First-principles data

Within r2SCAN, Mg3RuPd2Ga3 in P-62m is found to have a formation energy relative to the convex hull of 60 meV/atom, a cohesive energy per atom of 3.62 eV atom⁻¹, a density of states at the Fermi level of 0.32 per eV per atom, a Sommerfeld constant without mass enhancement of 6.75 mJ/(mol K²) and a calculated density of 6.84 g/cm^3.
Within r2SCAN, orthorhombic Ga4InMg3 in No. 51 is found to have a formation energy relative to the convex hull of 103 meV/atom, a cohesive energy per atom of 2.41 eV atom⁻¹, a density of states at the Fermi level of 0.38 per eV per atom, a Sommerfeld constant without mass enhancement of 7.04 mJ/(mol K²) and a calculated density of 4.98 g/cm^3.
TlEuMnS3 in P21/m was studied in r2SCAN, where its formation energy relative to the convex hull equals 30 meV/atom, its cohesive energy per atom equals 4.05 eV atom⁻¹, its density of states at the Fermi level equals 0.54 per eV per atom, its Sommerfeld constant without mass enhancement equals 7.62 mJ/(mol K²), its calculated density equals 5.88 g/cm^3 and its formation energy per atom including spin-orbit coupling equals -1.300 eV atom⁻¹.
Within r2SCAN, tetragonal USbS in No. 129 is found to have a formation energy relative to the convex hull of 0.0 meV/atom, a cohesive energy per atom of 4.96 eV atom⁻¹, a density of states at the Fermi level of 0.50 per eV per atom, a Sommerfeld constant without mass enhancement of 3.54 mJ/(mol K²), a calculated density of 8.77 g/cm^3 and a formation energy per atom including spin-orbit coupling of -1.275 eV atom⁻¹.